Calculated properties

| Compound | Symmetry | Functional | Enthalpy of formation [eV per atom] |
|---|---|---|---|
| tetragonal B2 Be1 O4 | I-4, tetragonal | r²SCANh | -2.67 |
| tetragonal Ga1 O1 Sc2 Zr1 | P4/mmm, tetragonal | DFT-r2SCAN | -1.52 |
| trigonal Ga1 O8 Se2 Tl1 | P321, trigonal | r²SCAN+rVV10 | -1.01 |
| tetragonal Hg1 Mg2 S4 Zn1 | I-42m, tetragonal | r²SCAN+rVV10 | -1.11 |
| tetragonal Al4 Co1 Rh2 | P4/mmm, tetragonal | DFT-HSE06 | -0.88 |
| trigonal Se2 Sn1 Te2 Zr1 | P-3m1, trigonal | r²SCAN+rVV10 | -0.78 |
| tetragonal lutetium orthoniobate | P4/nbm, tetragonal | mBEEF | -3.42 |
| rhombohedral Er1 Rb1 Te2 | R-3m, rhombohedral | MACE-MPA-0 (machine-learned potential) | -1.40 |